DFT results

Calculations on Ba5Mn5O13 (#83) with PET-OMat-S (machine-learned potential) yield a volume of the unit cell of 332.0 Å³ and a number of formula units Z of 1.
Calculations on Sc2Cu9Ga (#123) with DFT (PBEsol) yield a cell volume V (Z = 1) of 158.9 Å³.
Calculations on UPb3 (#123) with hybrid DFT (HSE06) yield a unit cell volume (Z = 1) of 115.9 Å³ and a volume per atom of 28.97 Å³.
With DFT (r2SCAN), we obtain for cubic perovskite BaRuO3 (Pm-3m) (remark: doubtful) a cell volume V of 65.21 Å³, a number of atoms in the cell of 5 and a volume per atom of 13.04 Å³.
Calculations on Ta2Se (#129) with optB86b-vdW yield a unit cell volume (Z = 2) of 113.2 Å³ and a volume per atom of 18.87 Å³.
Calculations on tetragonal zircon BiVO4 with PET-OMAD-S (machine-learned potential) yield a cell volume (24 atoms) of 341.1 Å³ and a volume per atom of 14.21 Å³.
Calculations on Sr2Ni2InSn5 (Amm2) with r2SCAN+rVV10 yield a cell volume (20 atoms) of 482.3 Å³.
Calculations on LiSn2O3(OH)3 (#1) with r2SCAN+rVV10 yield a unit cell volume of 119.5 Å³ and a number of formula units Z of 1.
Calculations on Au2HfCl2Br4 (#12) with DFT (PBEsol) yield a unit-cell volume (18 atoms) of 609.4 Å³ and a volume per atom of 33.86 Å³.
With DFT (r2SCAN), we obtain for Sc2PtGa3 (Pmm2) a volume of the conventional unit cell of 105.7 Å³ and a number of formula units Z of 1.
Calculations on 1T-TiS2 with GFN1-xTB (tight binding) (remark: doubtful: it relaxed to a cell whose proportions differ from the given one's by over 8%) yield a conventional cell volume (3 atoms) of 51.96 Å³ and a volume per atom of 17.32 Å³.
With DFT (PBE), we obtain for wurtzite-stannite Ag2HgSnS4 a volume of the unit cell (16 atoms) of 406.7 Å³.
Calculations on In4AlAs5 (#119) with MACE-MPA-0 (machine-learned potential) yield a conventional cell volume of 565.9 Å³, a number of formula units Z of 2 and a volume per atom of 28.30 Å³.
Calculations on diaspore (AlO(OH)) (Pnma) with DFT (r2SCAN) yield a unit-cell volume (16 atoms) of 117.3 Å³ and a volume per atom of 7.330 Å³.
Calculations on AgAuHg2S2 (P-1) with MACE-MPA-0 (machine-learned potential) yield a cell volume V (6 atoms) of 158.0 Å³.
Calculations on Na2N3Br (P4/mbm) with optB88-vdW yield a unit cell volume (Z = 2) of 204.4 Å³.
Calculations on Ga4P3Bi (I-42m) with PET-OMAD-S (machine-learned potential) yield a conventional cell volume (Z = 2) of 358.1 Å³.
Calculations on Mg3Y6AlIn2 (#71) with HSEsol yield a cell volume (24 atoms) of 605.5 Å³ and a volume per atom of 25.23 Å³.
Calculations on In5GaS8 (#82) with DFT (r2SCAN) yield a unit-cell volume of 654.8 Å³ and a number of atoms in the cell of 28.
With DFT (PBEsol), we obtain for NbVMo2Pt8 (#69) a cell volume V (48 atoms) of 713.2 Å³ and a volume per atom of 14.86 Å³.
Calculations on NaInTe2 (#140) with optB88-vdW yield a volume of the conventional unit cell of 504.2 Å³ and a number of atoms in the cell of 16.
With MACE-MPA-0 (machine-learned potential), we obtain for KAgReBr6 (P312) a unit-cell volume (Z = 1) of 320.2 Å³.
Calculations on TiAlMo5 (#42) with DFT (PBEsol) yield a conventional cell volume of 427.7 Å³ and a number of formula units Z of 4.
Calculations on In4TeSe2S (P3m1) with SevenNet-l3i5+D3(BJ) (machine-learned potential) yield a unit cell volume of 243.6 Å³ and a number of atoms in the cell of 8.
With DFT (PBEsol), we obtain for polar orthorhombic ZrO2 a volume of the conventional unit cell of 134.6 Å³ and a number of atoms in the cell of 12.
With optB88-vdW, we obtain for Zn3SbI3 (#6) a cell volume V of 243.5 Å³, a number of atoms in the cell of 7 and a volume per atom of 34.79 Å³.
Calculations on ScCo (Pm-3m) with HISS yield a unit cell volume of 34.06 Å³, a number of atoms in the cell of 2 and a volume per atom of 17.03 Å³.
Calculations on OsAl2 (#139) with DFT (r2SCAN) yield a unit cell volume of 82.80 Å³ and a number of atoms in the cell of 6.
Calculations on ZrTiSb (#129) with DFT (r2SCAN) yield a cell volume V of 123.6 Å³ and a number of formula units Z of 2.
With AM05, we obtain for Mg3Pt2Au (#123) a unit cell volume (Z = 1) of 95.66 Å³.
With DFT (r2SCAN), we obtain for Y5Co22Al3 (Cmmm) a volume of the conventional unit cell (Z = 2) of 850.8 Å³ and a volume per atom of 14.18 Å³.
Calculations on SrMgAl (#189) with DFT (r2SCAN) yield a unit-cell volume of 261.3 Å³ and a number of atoms in the cell of 9.